Computed values

r2SCAN predicts that tetragonal Ga4Zr5Lu (space group P4/m) has a unit cell volume (Z = 1) of 203.5 Å³ and a volume per atom of 20.35 Å³.
LDA predicts that orthorhombic TiZr2HfO8 (space group C222) has a unit cell volume of 315.0 Å³ and a number of formula units Z of 2.
PBEsol predicts that BaRuIn3 (space group Pm-3m) has a unit cell volume (5 atoms) of 136.0 Å³.
LDA gives cubic GaOsNbSr (space group F-43m) a unit cell volume of 278.7 Å³, a number of atoms in the cell of 16 and a volume per atom of 17.42 Å³.
r2SCAN gives orthorhombic La3Se2S (space group Immm) a unit cell volume of 329.0 Å³ and a number of formula units Z of 2.
r2SCAN+rVV10 predicts that orthorhombic MgNa2Te2 (space group Ibam) has a unit cell volume (20 atoms) of 610.8 Å³.
r2SCAN+rVV10 gives rhombohedral LiRb4I5 (space group R-3m) a unit cell volume (hexagonal axes) of 1315 Å³, a number of formula units Z of 3 and a volume per atom of 43.82 Å³.
r2SCAN+D3(BJ)-ATM predicts that Rh5Zn (space group P4/mmm) has a unit cell volume of 81.33 Å³ and a number of formula units Z of 1.
PBEsol gives rhombohedral InFe6Si (space group R-3m) a unit cell volume (hexagonal axes) of 282.9 Å³ and a number of atoms in the cell of 24.
r2SCAN+rVV10 predicts that monoclinic WZn2O4 (space group C2/c) has a unit cell volume (Z = 4) of 368.3 Å³ and a volume per atom of 13.15 Å³.
r2SCAN predicts that MgSi2O5 (space group Pbam) has a unit cell volume of 177.4 Å³ and a number of formula units Z of 2.
SG4 predicts that Ba3LaTa4Ir4 (space group I4mm) has a unit cell volume of 598.9 Å³ and a number of atoms in the cell of 24.
r2SCAN predicts that trigonal RuNb2 (space group P-3m1) has a unit cell volume of 98.10 Å³ and a number of formula units Z of 2.
r2SCAN predicts that orthorhombic Al3Ga2CoZr (space group Cmmm) has a unit cell volume of 443.0 Å³, a number of formula units Z of 4 and a volume per atom of 15.82 Å³.
r2SCAN+rVV10 predicts that orthorhombic ScCuSrTe3 (space group Cmcm) has a unit cell volume of 659.8 Å³ and a number of atoms in the cell of 24.
r2SCAN gives Na2ZnSnS4 (space group I-4) a unit cell volume of 392.3 Å³ and a number of formula units Z of 2.